Calculated properties

B3Ba5KO9Po (I4/mcm, no. 140) was studied in r2SCAN, harmonic, at constant volume, where its harmonic heat capacity at 298 K by r2SCAN equals 359 J/(mol K).
Within r2SCAN+rVV10, Y0.79Al0.21O1.348N0.101 glass (remark: a learned potential made the glass) is found to have a vibrational entropy at 300 K of 2.42 k_B per atom and a zero-point energy of 65.1 meV/atom.
Within r²SCAN, intermetallic Cr4MnAl (P4/mmm, no. 123) is found to have an energy above hull of 64 meV/atom, a cohesive energy of 3.51 eV/atom, a states at Fermi level of 0.43 per eV per atom, an unenhanced Sommerfeld coefficient of 6.00 mJ/(mol K²) and a density of 5.91 g/cm³.
Within r²SCAN, cubic GeMg2 is found to have a vibrational entropy (50 K) of 5.1 J/(mol K), a vibrational entropy (100 K) of 23.7 J/(mol K), a vibrational entropy (200 K) of 60.3 J/(mol K), a vibrational entropy (298 K) of 86.7 J/(mol K), a vibrational entropy (600 K) of 136.8 J/(mol K) and a vibrational entropy (1000 K) of 174.6 J/(mol K). In experiments on it, the standard entropy is 86.7 J/(mol K) (298 K).